At the MACE-MPA-0+D3(BJ) (machine-learned potential) level, tetragonal CsPbClBr2 [P4/mmm, tetragonal] shows a volume of the conventional unit cell of 200.7 Å³, a number of atoms in the cell of 5 and a volume per atom of 40.14 Å³.
At the GGA-PBEsol level, tetragonal Li4SnS4 [P42/nmc, tetragonal] shows a volume of the conventional unit cell of 365.0 Å³ and a number of formula units Z of 2.
According to PET-MAD-S 1.6 (machine-learned potential), orthorhombic CuGaSTe [Pmm2, orthorhombic] has a volume of the conventional unit cell of 91.19 Å³ and a number of formula units Z of 1.
At the r2SCAN+rVV10 level, monoclinic Bi5Zr2O12 [C2/m, monoclinic] shows a volume of the conventional unit cell of 574.6 Å³ and a number of atoms in the cell of 38.
According to r²SCAN, triclinic Ag16Cd8RhSi7O32 [P1, triclinic] has a volume of the conventional unit cell of 860.2 Å³ and a number of atoms in the cell of 64.
At the PET-MAD-S 1.6 (machine-learned potential) level, tetragonal AgRa2ReS2O4 [I4/mmm, tetragonal] shows a volume of the conventional unit cell of 403.9 Å³ and a number of atoms in the cell of 20.
According to r²SCAN, LaZn2Ge2 [C2/m] has a volume of the conventional unit cell (Z = 2) of 198.6 Å³.
At the r²SCAN level, cubic Ti2VW [Fm-3m, cubic] shows a volume of the conventional unit cell of 254.6 Å³, a number of formula units Z of 4 and a volume per atom of 15.91 Å³.
According to r²SCAN, monoclinic ErTa3O9 [P21/m, monoclinic] has a volume of the conventional unit cell of 300.3 Å³ and a number of atoms in the cell of 26.
At the PET-OMAD-S (machine-learned potential) level, rhombohedral La3Au2 [R-3c, rhombohedral] shows a volume of the conventional unit cell (hexagonal axes, Z = 6) of 860.4 Å³ and a volume per atom of 28.68 Å³.
According to r²SCAN, tetragonal Mg2PdAu4 [I4/mmm, tetragonal] has a volume of the conventional unit cell (Z = 2) of 255.1 Å³.
At the r²SCAN level, monoclinic SrSn(PO4)2 [C2/c, monoclinic] shows a volume of the conventional unit cell (Z = 4) of 641.3 Å³.